Computed values

Bi1 Ga1 O3 (Cm) / DFT-PBEsol / static permittivity: 51.9
CaSb4Te7 (P-3m1) / r2SCAN and r2SCAN+rVV10 / static permittivity: 95.4
Ca1 Mo2 O4 (Pnma) / r2SCAN+U and HSE06 / static permittivity: 12.4
PoGa2S4 (I4/m) / DFT (r2SCAN) / static permittivity: 12.8
Be4 C1 N8 Si3 (C2) / r2SCAN+D3(BJ) / static permittivity: 8.5
Br4 In1 K1 (Pnna) / r2SCAN and r2SCAN+rVV10 / static permittivity: 5.5
Mg2SrUO6 (R-3) / PBEsol+U+D4 / static permittivity: 12.4
S1 Sc2 Se2 (C2/m) / DFT (r2SCAN) / static permittivity: 22.6
Cs1 Hg2 Li2 Rb1 Te4 (Cmm2) / DFT (r2SCAN) / static permittivity: 10.0
As1 Be1 Na1 (P63/mmc), under biaxial strain of +2% in the (10-10) plane / DFT (r2SCAN) / static permittivity: 11.4
Al2 B1 Ga2 P5 (R3m), under biaxial strain of +0.5% in the (10-10) plane / DFT (r2SCAN) (remark: doubtful) / static permittivity: 10.5
spinel CdCr2Se4 (Fd-3m) / PBE0 / static permittivity: 11.0 [experimental value: static permittivity = 14.2 (spinel, 295 K)]
Cs2TiCl4Br2 (C2/m) / DFT (r2SCAN) / static permittivity: 7.8
Dion–Jacobson layered perovskite CsBa2Nb3O10 / DFT (r2SCAN) / static permittivity: 131.0
Rb2KCoF6 (C2/m) / r2SCAN+U and HSE06 (remark: has imaginary modes) / static permittivity: 7.5
As2 Be2 Mg1 (P-3m1) / DFT (r2SCAN) / static permittivity: 17.9
Dy1 Li1 O2 (P21/c) / DFT (r2SCAN) / static permittivity: 12.0
2H-AgGaO2 (P63/mmc) / DFT (r2SCAN) / static permittivity: 10.6
Mg2ScSbO6 (R3) / DFT (r2SCAN) / static permittivity: 12.2
F10 Sb1 Ta1 (P-1) / r2SCAN and r2SCAN+rVV10 / static permittivity: 5.3
Cs2 P2 Sn1 (Ibam) / HSEsol / static permittivity: 10.8
Al1 Mn1 Si1 (Pnma) / DFT (r2SCAN) / static permittivity: 44.3
monoclinic As2Se3 / r2SCAN and r2SCAN+rVV10 / static permittivity: 11.5 [experimental value: As2Se3 (amorphous): static permittivity = 8.87 (298 K, at wavelength 10^8 um (about 3 MHz))]
Cs1 K1 Na4 Rb2 Te4 (I4mm) / r2SCAN+D4 / static permittivity: 7.9